Crystal, Space group, Method, Interband part of Im ε(ω) at a photon energy of 3 eV, Interband part of Im ε(ω) at a photon energy of 5 eV
V6MoAl, Pm-3, r2SCAN meta-GGA, 20, 11